First-principles data

## Sr₄ZnTiOs₂O₁₂ (space group #2)
r2SCAN results
density: 7.02 g/cm³
energy above competing phases: -11 meV/atom
cohesive energy: 5.66 eV/atom

## LiBa2CuAs2 (space group P-6m2)
r2SCAN results
density: 5.27 g/cm³
energy above competing phases: 26 meV/atom
cohesive energy: 3.57 eV/atom

## TlSrIO₆ (space group #182)
r2SCAN results
density: 6.16 g/cm³
cohesive energy: 3.66 eV/atom

## B₈Se₁₂S₃I₆ (space group #176)
r2SCAN+rVV10 results
density: 3.76 g/cm³
energy above competing phases: 36 meV/atom
cohesive energy: 3.63 eV/atom

## Hg₃TaS₂ (space group #160)
optB86b-vdW results
density: 10.07 g/cm³
states at Fermi level: 0.61 per eV per atom

## SrGeP₂ (space group #122)
r2SCAN+rVV10 results
density: 3.86 g/cm³
energy above competing phases: 65 meV/atom
cohesive energy: 3.96 eV/atom

## MgHgIn (space group #44)
r2SCAN results
density: 8.22 g/cm³
cohesive energy: 1.60 eV/atom
states at Fermi level: 0.38 per eV per atom

## HfTaNbN3 (space group I4mm)
r2SCAN results
density: 12.35 g/cm³
mean distance to the nearest neighbour: 2.173 Å
lattice constant a: 3.133 Å
lattice constant c: 13.54 Å
mean distance from the Ta site to its 6 nearest neighbours: 2.254 Å

## BaCrSi₂O₆ (space group #139)
r2SCAN+rVV10 results
density: 4.06 g/cm³
energy above competing phases: 12 meV/atom
cohesive energy: 6.24 eV/atom

## TlRuF₆ (space group #166)
r2SCAN results
density: 5.40 g/cm³
energy above competing phases: -60 meV/atom
cohesive energy: 3.79 eV/atom

## CuFeO(AsO₄) (space group #15)
r2SCAN+rVV10 results
density: 5.03 g/cm³
cohesive energy: 4.60 eV/atom

## pyrite-type ruthenium disulfide (space group #205)
r2SCAN results
density: 6.14 g/cm³
cohesive energy: 4.77 eV/atom
experimental value: density = 6 g/cm³ (laurite, pyrite type), cohesive energy = 4.88 eV per atom